Computed values

* tetragonal RbMgBi [No. 129]: B1WC unit cell volume 209.2 Å³, number of atoms in the cell 6, volume per atom 34.87 Å³
* cubic AgInSn [No. 216]: MACE-MPA-0 (machine-learned potential) unit cell volume 309.4 Å³, number of atoms in the cell 12
* w-BN [No. 186]: r2SCAN+D4 unit cell volume (Z = 2) 23.45 Å³
* rhombohedral AlBP2 [No. 160]: r2SCAN unit cell volume (hexagonal axes) 191.9 Å³, number of formula units Z 3
* tetragonal MgIn2Sn [No. 99]: r2SCAN unit cell volume 100.1 Å³, number of atoms in the cell 4
* In3ICl2 [C2/m]: r2SCAN+rVV10 cell volume V (Z = 4) 745.7 Å³, volume per atom 31.07 Å³
* cubic AuSb [No. 225]: HSE06 unit cell volume 184.2 Å³, number of formula units Z 4
* cristobalite-type GeO2 [No. 92]: PET-MAD-S 1.6+D3(BJ) (machine-learned potential) cell volume (12 atoms) 170.1 Å³
* KMgBi [P4/nmm]: WC unit cell volume (Z = 2) 198.3 Å³
* orthorhombic Cs2InAs [No. 38]: PBEsol unit cell volume 335.3 Å³, number of formula units Z 2, volume per atom 41.92 Å³
* rhombohedral Tl2Ga2AlSb5 [No. 160]: r2SCAN volume of the conventional unit cell (hexagonal axes) 967.2 Å³, number of atoms in the cell 30
* monoclinic InZnI3 [No. 12]: r2SCAN+rVV10 cell volume (Z = 4) 763.0 Å³
* trigonal SnSiC2 [No. 156]: PET-MAD-S 1.6 (machine-learned potential) volume of the conventional unit cell 158.0 Å³, number of formula units Z 3, volume per atom 13.17 Å³
* trigonal Hf3Co2NiSi3 [No. 156]: PBEsol unit cell volume (9 atoms) 143.3 Å³
* Pd2Ni6GeSi7 [Pm]: r2SCAN volume of the unit cell 205.3 Å³, number of formula units Z 1
* tetragonal Zr2Nb2Au [No. 139]: r2SCAN volume of the conventional unit cell (10 atoms) 195.8 Å³
* orthorhombic CsNaCl2 [No. 63]: revPBE+D3(BJ) unit cell volume 513.7 Å³, number of formula units Z 4, volume per atom 32.11 Å³
* tetragonal Mn2Ni4GaGe [No. 123]: r2SCAN unit cell volume 95.76 Å³, number of atoms in the cell 8
* orthorhombic BaRu2Si2 [No. 70]: r2SCAN unit cell volume (Z = 8) 813.6 Å³, volume per atom 20.34 Å³
* ScGaO3 [R-3c]: SevenNet-l3i5 (machine-learned potential) unit cell volume (hexagonal axes, 30 atoms) 317.8 Å³
* orthorhombic S2MoO9 [No. 65]: PBE unit cell volume (24 atoms) 283.9 Å³
* monoclinic LiAsBr4 [No. 12]: PBE+D3(BJ) unit-cell volume 314.6 Å³, number of formula units Z 2
* rhombohedral CsNbO3 [No. 160]: LDA unit cell volume (hexagonal axes, Z = 3) 211.2 Å³
* cubic Laves phase LaMg2: rSCAN volume of the conventional unit cell 676.9 Å³, number of atoms in the cell 24